1. RhBi2 (P-1): r2SCAN+DMFT at 600 K with a fixed double counting, paramagnetic Eg (DMFT, paramagnetic) 0.0 eV, m*/m_band (DMFT) 1.05, linear specific-heat coefficient γ (DMFT, per f.u.) 1.1 mJ/(mol K²), max. local √⟨m_z²⟩ (DMFT) 1.16 Bohr magnetons, largest persistent on-site moment along one axis in the paramagnetic DMFT solution 0.02 Bohr magnetons; vs lab value: RhBi2 (phase not stated): band gap 0 eV (a metal, no gap)
2. ScTi3Co3Pd9 (R-3m), double counting: fixed, bands: pbesol, kelvin: 600: PBEsol+DMFT at 600 K with a fixed double counting, paramagnetic Eg (DMFT, paramagnetic) 0.0 eV, m*/m_band (DMFT) 1.92, linear specific-heat coefficient γ (DMFT, per f.u.) 83.3 mJ/(mol K²), largest persistent on-site moment along one axis in the paramagnetic DMFT solution 0.76 Bohr magnetons, max. local √⟨m_z²⟩ (DMFT) 1.62 Bohr magnetons
3. RhAl₂ (Fd-3m): PBEsol+DMFT at 600 K with a fixed double counting, paramagnetic Eg (DMFT, paramagnetic) 0.0 eV, m*/m_band (DMFT) 1.05, linear specific-heat coefficient γ (DMFT, per f.u.) 2.8 mJ/(mol K²), max. local √⟨m_z²⟩ (DMFT) 1.10 Bohr magnetons, largest persistent on-site moment along one axis in the paramagnetic DMFT solution 0.03 Bohr magnetons
4. TaNb₄Ni₄P₄ (I4/m): PBEsol+DMFT at 600 K with a fixed double counting, paramagnetic Eg (DMFT, paramagnetic) 0.0 eV, m*/m_band (DMFT) 1.17, linear specific-heat coefficient γ (DMFT, per f.u.) 13.6 mJ/(mol K²), max. local √⟨m_z²⟩ (DMFT) 1.71 Bohr magnetons, largest persistent on-site moment along one axis in the paramagnetic DMFT solution 0.07 Bohr magnetons